DFT results

| Formula | Space group | Case | Theory | Remark | Theoretical energy band gap [eV] | experimental value |
|---|---|---|---|---|---|---|
| AlSnF5 | P21 | - | r²SCAN | - | 4.79 | - |
| Si(PO4)(OH) | C2/c | - | HSE06 | - | 7.91 | - |
| ε-FeSi | P213 | at 8 GPa | PBE0 | doubtful | 1.84 | FeSi (B20, P213) at ambient pressure: band gap = 0.06 eV (approximate value) |
| ordered Sc0.25Ga0.75N | Cm | - | HSE06 | - | 3.45 | - |
| AgCu2PS4 | Pmn21 | - | HSE06 | - | 2.43 | - |
| SrPb4Be16Ti4O29 | Cm | - | r²SCAN | - | 2.39 | - |
| ZnO (zinc monoxide) | - | +1% uniaxial strain along [0001] | HSE06@PBE | - | 2.55 | unstrained ZnO (adamantine, P63mc): band gap = 3.3 eV (300 K) |
| AgAu | P4/mmm | - | PBE | - | 0.00 | - |